r2SCAN run on Ag₀.₅Cu₀.₅AlS₂ (I4̄2d, tetragonal), disordered solid solution finished: mixing energy = 13.8 meV/atom, symmetric Margules parameter W = 0.221 eV per shared site, density = 3.72 g/cm^3, excess volume relative to Vegard's law = -0.2 %
r2SCAN run on Hf₀.₇₅Ti₀.₂₅B₂ (P6/mmm, hexagonal), disordered solid solution finished: mixing energy = 17.7 meV/atom, symmetric Margules parameter W = 0.283 eV per shared site, density = 9.68 g/cm^3, excess volume relative to Vegard's law = 0.5 %
r2SCAN+rVV10 run on Cu₀.₀₆₂Ge₀.₉₃₈Se (Pnma, orthorhombic), disordered solid solution finished: mixing energy = 18.3 meV/atom, symmetric Margules parameter W = 0.623 eV per shared site, net spin magnetization = 0.00 Bohr magnetons per atom, density = 5.31 g/cm^3, excess volume relative to Vegard's law = 1.1 %
r2SCAN run on Sc₀.₇₅Lu₀.₂₅Ag₄ (I4/m, tetragonal), disordered solid solution finished: mixing energy = 0.9 meV/atom, symmetric Margules parameter W = 0.023 eV per shared site, density = 9.41 g/cm^3, excess volume relative to Vegard's law = 0.0 %
r2SCAN+U run on V₃.₅Ti₀.₅O₇ (P1, triclinic), disordered solid solution finished: mixing energy = -18.4 meV/atom, symmetric Margules parameter W = -0.462 eV per shared site, net spin magnetization = 0.50 Bohr magnetons per atom, density = 4.63 g/cm^3, excess volume relative to Vegard's law = -0.1 %
r2SCAN run on Gd₀.₇₅Y₁.₂₅O₃ (Ia3̄, cubic), disordered solid solution finished: mixing energy = 1.6 meV/atom, symmetric Margules parameter W = 0.017 eV per shared site, density = 6.04 g/cm^3, excess volume relative to Vegard's law = 0.0 %
r2SCAN run on Nb₃Se₃S (P6₃/m, hexagonal), disordered solid solution finished: mixing energy = 7.4 meV/atom, symmetric Margules parameter W = 0.069 eV per shared site, density = 6.08 g/cm^3, excess volume relative to Vegard's law = 0.1 %
r2SCAN+rVV10 run on CuAl₀.₅In₀.₅Te₂ (I4̄2d, tetragonal), disordered solid solution finished: mixing energy = 3.8 meV/atom, symmetric Margules parameter W = 0.061 eV per shared site, density = 5.70 g/cm^3, excess volume relative to Vegard's law = 0.0 %
r2SCAN run on Ti₅Ge₂.₂₅Ga₀.₇₅ (P6₃/mcm, hexagonal), disordered solid solution finished: mixing energy = -6.9 meV/atom, symmetric Margules parameter W = -0.098 eV per shared site, net spin magnetization = 0.01 Bohr magnetons per atom, density = 5.86 g/cm^3, excess volume relative to Vegard's law = -0.1 %
r2SCAN+rVV10 run on Ir₀.₁₄₃Pt₀.₈₅₇S₂ (P3̄m1, trigonal), disordered solid solution finished: mixing energy = -1.8 meV/atom, symmetric Margules parameter W = -0.044 eV per shared site, net spin magnetization = 0.00 Bohr magnetons per atom, density = 8.03 g/cm^3, excess volume relative to Vegard's law = -3.4 %
r2SCAN run on La₀.₅Sc₀.₅Pd₃ (Pm3̄m, cubic), disordered solid solution finished: mixing energy = 8.4 meV/atom, symmetric Margules parameter W = 0.135 eV per shared site, density = 9.98 g/cm^3, excess volume relative to Vegard's law = 0.2 %
r2SCAN run on Lu₀.₂₀₈Y₁.₇₉₂O₃ (Ia3̄, cubic), disordered solid solution finished: mixing energy = 1.1 meV/atom, symmetric Margules parameter W = 0.030 eV per shared site, density = 5.46 g/cm^3, excess volume relative to Vegard's law = 0.0 %